Calculated properties

formula; symmetry; functional; result
Y3Mg3PdCu2; P-62m; r²SCAN; "superconducting gap 0.19 meV; gap spread 32 %; London penetration depth 66 nm; coherence length 250 nm; Sommerfeld coefficient with phonon enhancement 30 mJ/(K² mol of formula units); states of both spins at Fermi level 0.92 per eV per atom"
YHf2N3; P-3m1; PBEsol + SOC; "superconducting gap 0.42 meV; gap spread 40 %; London penetration depth 36 nm; coherence length 300 nm; Sommerfeld coefficient with phonon enhancement 5.5 mJ/(K² mol of formula units); states of both spins at Fermi level 0.25 per eV per atom"
BaSn3; P63/mmc; r²SCAN; "superconducting gap 0.42 meV; gap spread 51 %; London penetration depth 50 nm; coherence length 270 nm; Sommerfeld coefficient with phonon enhancement 6.4 mJ/(K² mol of formula units); states of both spins at Fermi level 0.38 per eV per atom"
PtGe2; Pnnm; r²SCAN; "superconducting gap 0.079 meV; London penetration depth 55 nm; coherence length 1100 nm; Sommerfeld coefficient with phonon enhancement 3.4 mJ/(K² mol of formula units); states of both spins at Fermi level 0.33 per eV per atom; plasma energy 4.3 eV"
SrAuIn3; I4mm; PBEsol + SOC; "superconducting gap 0.037 meV; London penetration depth 43 nm; coherence length 3400 nm; Sommerfeld coefficient with phonon enhancement 6.7 mJ/(K² mol of formula units); states of both spins at Fermi level 0.40 per eV per atom; plasma energy 5.5 eV"
Sc3Si5; Fdd2; r²SCAN; "superconducting gap 0.029 meV; London penetration depth 71 nm; coherence length 2400 nm; Sommerfeld coefficient with phonon enhancement 8.7 mJ/(K² mol of formula units); states of both spins at Fermi level 0.34 per eV per atom; plasma energy 3.2 eV"
Ca4Ir7Sb6; Im-3m; PBEsol + SOC; "superconducting gap 0.029 meV; London penetration depth 120 nm; coherence length 1200 nm; Sommerfeld coefficient with phonon enhancement 27 mJ/(K² mol of formula units); states of both spins at Fermi level 0.49 per eV per atom; plasma energy 1.9 eV"
Zr2NiAs; P21/m; r²SCAN; "superconducting gap 0.017 meV; London penetration depth 78 nm; coherence length 3000 nm; Sommerfeld coefficient with phonon enhancement 7.4 mJ/(K² mol of formula units); states of both spins at Fermi level 0.58 per eV per atom; plasma energy 2.9 eV"
CaPtSi3; I4mm; r²SCAN; "superconducting gap 0.25 meV; gap spread 40 %; London penetration depth 50 nm; coherence length 410 nm; Sommerfeld coefficient with phonon enhancement 4.9 mJ/(K² mol of formula units); states of both spins at Fermi level 0.27 per eV per atom"
InTe (indium(II) telluride); Fm-3m; PBEsol + SOC; "superconducting gap 0.28 meV; gap spread 27 %; London penetration depth 37 nm; coherence length 500 nm; Sommerfeld coefficient with phonon enhancement 3.3 mJ/(K² mol of formula units); states of both spins at Fermi level 0.43 per eV per atom"
BaCu2As2; I4/mmm; r²SCAN; "superconducting gap 0.97 meV; gap spread 83 %; London penetration depth 68 nm; coherence length 53 nm; Sommerfeld coefficient with phonon enhancement 13 mJ/(K² mol of formula units); states of both spins at Fermi level 0.52 per eV per atom"